Calculations on Lu₂O₅V [Pnma] with PET-OMat, harmonic, on a structure that the potential relaxed and DFT didn't yield an ω_upper/ω_lower of the lowest phonon gap (MLIP, 1 if none) of 1.02, a zero-point energy from a machine-learned potential of 63.5 meV atom⁻¹ and a MLIP vibrational entropy S_vib at 298 K of 167.2 J/(mol K).
Calculations on K11Bi5O12 [Cm] (element: Bi) with a learned potential, harmonic, on a structure that the potential relaxed and DFT didn't yield an ω_upper/ω_lower of the lowest phonon gap (MLIP, 1 if none) of 1.29, a zero-point energy from a machine-learned potential of 39.8 meV atom⁻¹, a MLIP vibrational entropy S_vib at 298 K of 899 J/(mol K), a MLIP-predicted mean bismuth phonon frequency of 98 cm^-1 and a single-axis rms vibrational amplitude of bismuth at 298 K with a machine learning interatomic potential of 0.111 Å.
With a learned potential, harmonic, on a structure that the potential relaxed and DFT didn't, we obtain for AgIn2PSe2 [I-4m2] (element: Ag) an ω_upper/ω_lower of the lowest phonon gap (MLIP, 1 if none) of 1.06, a zero-point energy from a machine-learned potential of 29.0 meV atom⁻¹, a MLIP vibrational entropy S_vib at 298 K of 235.8 J/(mol K), a MLIP-predicted mean silver phonon frequency of 77 cm^-1 and a single-axis rms vibrational amplitude of silver at 298 K with a machine learning interatomic potential of 0.203 Å.
Calculations on calcium scandate (CaSc2O4) [Cmcm] with a learned potential, harmonic, on a structure that the potential relaxed and DFT didn't yield an ω_upper/ω_lower of the lowest phonon gap (MLIP, 1 if none) of 1, a zero-point energy from a machine-learned potential of 67.5 meV atom⁻¹ and a MLIP vibrational entropy S_vib at 298 K of 115.5 J/(mol K).
With a learned potential, harmonic, on a structure that the potential relaxed and DFT didn't, we obtain for Ti3WMo2B4 [Amm2] (element: B) an ω_upper/ω_lower of the lowest phonon gap (MLIP, 1 if none) of 1.3, a zero-point energy from a machine-learned potential of 69.2 meV atom⁻¹, a MLIP vibrational entropy S_vib at 298 K of 166 J/(mol K), a MLIP-predicted mean boron phonon frequency of 546 cm^-1 and a single-axis rms vibrational amplitude of boron at 298 K with a machine learning interatomic potential of 0.063 Å.
With PET-OMat, harmonic, on a structure that the potential relaxed and DFT didn't, we obtain for CuMgCrTe3 [P3m1] an ω_upper/ω_lower of the lowest phonon gap (MLIP, 1 if none) of 1, a zero-point energy from a machine-learned potential of 23.5 meV atom⁻¹ and a MLIP vibrational entropy S_vib at 298 K of 244.2 J/(mol K).
Calculations on NbO₁₂P₂SSc [Cc] with a learned potential, harmonic, on a structure that the potential relaxed and DFT didn't yield an ω_upper/ω_lower of the lowest phonon gap (MLIP, 1 if none) of 1.13, a zero-point energy from a machine-learned potential of 96.4 meV atom⁻¹ and a MLIP vibrational entropy S_vib at 298 K of 284 J/(mol K).
Calculations on O₂PbY₂ [I4/mmm] with a learned potential, harmonic, on a structure that the potential relaxed and DFT didn't yield an ω_upper/ω_lower of the lowest phonon gap (MLIP, 1 if none) of 1.28, a zero-point energy from a machine-learned potential of 49.4 meV atom⁻¹ and a MLIP vibrational entropy S_vib at 298 K of 148.0 J/(mol K).
Calculations on K₂Mg₃S₄ [P2/c] (element: K) with a learned potential, harmonic, on a structure that the potential relaxed and DFT didn't yield an ω_upper/ω_lower of the lowest phonon gap (MLIP, 1 if none) of 1, a zero-point energy from a machine-learned potential of 39.1 meV atom⁻¹, a MLIP vibrational entropy S_vib at 298 K of 275.4 J/(mol K) and a MLIP-predicted mean potassium phonon frequency of 91 cm^-1.
Calculations on Fe₃Na₆O₁₆P₄ [P2₁/c] with a learned potential, harmonic, on a structure that the potential relaxed and DFT didn't yield an ω_upper/ω_lower of the lowest phonon gap (MLIP, 1 if none) of 1.02, a zero-point energy from a machine-learned potential of 79.9 meV atom⁻¹ and a MLIP vibrational entropy S_vib at 298 K of 554 J/(mol K).
With a learned potential, harmonic, on a structure that the potential relaxed and DFT didn't, we obtain for NaBa15Sr7GdAs16 [P1] an ω_upper/ω_lower of the lowest phonon gap (MLIP, 1 if none) of 1, a zero-point energy from a machine-learned potential of 19.2 meV atom⁻¹ and a MLIP vibrational entropy S_vib at 298 K of 1836 J/(mol K).
Calculations on LaMgN₂Ni [P4/nmm] with PET-OMat, harmonic, on a structure that the potential relaxed and DFT didn't yield an ω_upper/ω_lower of the lowest phonon gap (MLIP, 1 if none) of 1.02, a zero-point energy from a machine-learned potential of 54.3 meV atom⁻¹ and a MLIP vibrational entropy S_vib at 298 K of 130.5 J/(mol K).